compound	symmetry	system	functional	volume per atom [Å3/atom]
InAl4P2Sb3	R3m	at 4 GPa	HSE06 hybrid DFT	25.2